{"compound": "Au2CdGeSe4", "space_group": "Amm2, #38", "method": "BEEF-vdW", "ΔE_f [eV per atom]": -0.12}
{"compound": "CeCo2Al8", "space_group": "Pbam, #55", "method": "r2SCAN", "shortest Co–Al distance [Å]": 2.30, "shortest Ce–Al distance [Å]": 3.11}
{"compound": "Y6P3As2Bi", "space_group": "C2/m, #12", "method": "PBEsol", "atomic volume [Å³ per atom]": 23.8}
{"compound": "AgMnIrO6", "space_group": "P-31c, #163", "method": "r2SCAN", "O 2p orbital occupancy per atom": 4.8, "barycentre of the filled part of the O 2p band referenced to the Fermi energy [eV]": -3.93}
{"compound": "C3H2CuN7", "space_group": "P21/c, #14", "method": "r2SCAN+rVV10", "hole DOS mass m_dh [m_e]": 17, "effective DOS N_v (T = 300 K) [cm^-3]": 1.8e+21, "energy separation between the two highest valence bands [eV]": 0.00}
{"compound": "Mg2ZrPd", "space_group": "F-43m", "method": "r2SCAN", "real part ε_1 of the complex permittivity for 633 nm light": 4.7, "dielectric loss factor ε″ at 633 nm wavelength": 29}
{"compound": "SrPd5", "space_group": "P6/mmm", "system": "neutral Pd vacancy, site 2c at 1/3 2/3 0, Pd-rich", "method": "r2SCAN", "formation energy [eV]": 0.88}
{"compound": "Pb2EuAl3O8", "space_group": "Pn-3m", "method": "r2SCAN", "remark": "has imaginary modes; without LO-TO splitting", "maximum zone-center phonon frequency (no LO-TO splitting) [cm^-1]": 985}